Task: estimate the PET-MAD-S 1.6 (machine-learned potential) result for Hf3N4 (C2/m).
Answer: volume of the unit cell (Z = 2) 182.4 Å³

Task: estimate the r²SCAN result for Sc2Mg3Co (P4/mmm).
Answer: volume of the unit cell (Z = 1) 123.0 Å³